DFT results

r²SCAN gives the (2 0 1) facet of Ni₄NbAs₂ in P4₂/mnm (nonmagnetic calculation) a work function of 4.67 eV.

r²SCAN+rVV10 predicts that Cu₃GeTe₄ in Pmn2₁ has a states at Fermi level with spin-orbit coupling of 0.34 per eV per atom.

vdW-DF gives Ge₅Sb₃ in Pm3̄m a density of states within about 0.4 eV of the Fermi level of 0.597 states/eV per atom.

r²SCAN+rVV10 with HSE06 band edges predicts that Pm-3m ThTe(110) on F-43m CdSe(110) (remark: this method failed a lab check: a barrier's change between two metals on one substrate) has an electron barrier of -0.37 eV and a hole barrier of 1.76 eV.

LDA predicts that CuWTa₂ in Fm3̄m has a lowest optical phonon at the zone centre (negative if imaginary) of 133.0 cm⁻¹.

r²SCAN predicts that Zn₆Au₆Sc in Immm has a reflectance (450 nm) of 60 %, a reflectance (550 nm) of 65 %, a reflectance (633 nm) of 70 % and a reflectance (650 nm) of 70 %.

r²SCAN predicts that the (1 0 1) facet of ZnPtCe in Pnma has a work function of 2.85 eV.

r²SCAN predicts that a Hf₂Cu/GaN(0001) Schottky junction has an interface energy of -1.25 J/m².

r²SCAN predicts that Ga₃Ag₆La₂ in P6̄2m has a field gradient Vzz (La) of -1.57 ×10²¹ V/m², a field gradient's asymmetry (La) of 0.00, a quadrupole coupling size (La) of 7.80 MHz, a highest NQR line (La) of 1.67 MHz, a field gradient Vzz (Ga) of -1.79 ×10²¹ V/m² and a field gradient's asymmetry (Ga) of 0.43.

r²SCAN gives the (101̄0) facet of AlY₄N₃ in P6₃/mmc (Y₂AlN₂-terminated, with Y₄N₂ beneath) a work function of 3.40 eV.

r²SCAN predicts that TlPdSm in P6̄2m has an electrons per atom (filled shells, Tl 6p) of 2.1 and a band centre from the Fermi level (filled shells, Tl 6p) of -2.14 eV.

r²SCAN+rVV10 predicts that Sc₃Ca₂Sb₄ in P2₁/c has an elastic constant (C11) of 106 GPa, an elastic constant (C12) of 38.4 GPa, an elastic constant (C13) of 38.2 GPa, an elastic constant (C22) of 111 GPa, an elastic constant (C23) of 31.0 GPa and an elastic constant (C33) of 123 GPa.